First-principles data

Ni5AuZn4 [No. 123] was studied in r2SCAN, where its hyperbolic bandwidth equals 0.00 eV and its absorptive part ε2 of the interband dielectric function averaged from 800 to 2500 nm equals 35.

The dilute limit of Hf doping in AgAu2 [No. 71] was studied in r2SCAN (remark: it replaces Ag; with a chemical potential of -0.12 eV for the replaced atom), where its heat of solution ΔH_sol from the pure element equals -1.36 eV.

Within r2SCAN, Ca2LaAg6 [No. 191] is found to have a mean Bader charge on calcium atoms of 1.41 e, a mean Bader charge on lanthanum atoms of 1.46 e and a mean Bader charge on silver atoms of -0.71 e.

Tl2PbMo2O8 [R-3m] was studied in r2SCAN + SOC, where its magnitude of the valence-band spin splitting equals 0.00 meV, its valence-band spin-splitting constant equals 0.00 eV Å, its spin splitting of the conduction band equals 0.00 meV and its SOC-induced spin-splitting parameter α (conduction band) equals 0.00 eV Å.

Within r2SCAN, cubic Pb2ScTaO6 [Fm-3m] is found to have a distance to the convex hull of 37 meV per atom, a cohesive energy Ec of 6.04 eV per atom, a density ρ of 9.09 g/cm^3 and a formation enthalpy with spin-orbit coupling of -2.502 eV per atom.

An antimony-on-tin substitution in BaSnSi3O9 [No. 188] was studied in DD-RSH-CAM, where its (-1/+1) level relative to the valence band maximum equals 6.56 eV and its (-1/+1) level's depth below the conduction band minimum equals 1.76 eV.

Within r2SCAN, Ta3W [No. 71] is found to have a shortest Ta–W distance of 2.76 Å.

Within r2SCAN with HSE06 band edges, Sb on Sn's site in Cu2ZnSnS4 [I-42m] is found to have a (0/+1) level relative to the valence band maximum of 0.61 eV, a (0/+1) level's depth below the conduction band minimum of 0.55 eV, a (-1/0) level relative to the valence band maximum of 1.13 eV and a (-1/0) level's depth below the conduction band minimum of 0.03 eV.

Within HSE06 + SOC, p-type carriers in BaAgTeF [No. 129] is found to have a maximum power factor per unit relaxation time (PF/τ) at room temperature of 5.4 ×10¹⁰ W/(m K² s), a maximum power factor per unit relaxation time (PF/τ) at 600 K of 10 ×10¹⁰ W/(m K² s) and a maximum power factor per unit relaxation time (PF/τ) at 900 K of 17 ×10¹⁰ W/(m K² s).

Cs3CdI5 [No. 62] was studied in HSE06, where its ion-clamped dielectric constant equals 3.18, its index of refraction (n) equals 1.78, its optical birefringence equals 0.019, its below-bandgap Fresnel reflectance equals 0.079 and its electronic dipole polarizability equals 43.2 Å³ per formula unit.

Within r2SCAN + SOC, p-type carriers in InAl3Te4 [No. 186] (remark: The undoped crystal's own electrons and holes change the coefficient by 10 μV/K or more up to 10¹⁸ per cm³ at 900 K, and the second set's often at heavier doping and lower temperature too. Those values hang on the gap, and on giving electrons and holes the same relaxation time. r2SCAN usually makes a gap too narrow. HSE06 gives these bands a gap of 1.27 eV) is found to have a thermoelectric power at 600 K and a carrier density of 1e+18 cm⁻³ of 492 uV/K, a thermoelectric power at 600 K and a carrier density of 1e+19 cm⁻³ of 294 uV/K and a thermoelectric power at 600 K and a carrier density of 1e+21 cm⁻³ of 25 uV/K.

Within r2SCAN, Ba4Bi3InO12 [No. 229] is found to have a plasma frequency ωp of 2.17 eV, an rms Fermi velocity ⟨v_F²⟩^(1/2) of 5.55 ×10⁵ m/s and a product of resistivity and mean free path of 61.4 ×10⁻¹⁶ Ω m².

AgPN2 [No. 122] (4 GPa) was studied in PBEsol, where its lowest zone-center optical phonon frequency (negative if imaginary) equals 97.58 cm-1, its one-third of the trace of the high-frequency dielectric tensor equals 6.195, its static refractive index n(0) averaged over directions equals 2.489 and its birefringence (ne − no) equals -0.072.

SrRhCu2 [No. 160] was studied in r2SCAN, where its cell volume per atom equals 20.3 A^3/atom.

SrLa2MnO6 [No. 14] was studied in r2SCAN+U, where its computed bandgap equals 1.29 eV.

Within r2SCAN with HSE06 band edges, Ge on P's site in Ba3Si4P6 [P21/m] (site 2e at 0.1 0.25 0.41) is found to have a ZPL for capture of a valence-band hole (initial charge state -1) of 0.70 eV, a lattice relaxation energy for hole capture by the -1 charge state of 0.37 eV, a mean energy of the phonons coupled to hole capture by a centre of charge -1 of 26 meV, a Huang–Rhys factor (lower bound) for hole capture in the -1 charge state of 14.6 and a classical hole capture barrier (q = -1) of 0.07 eV.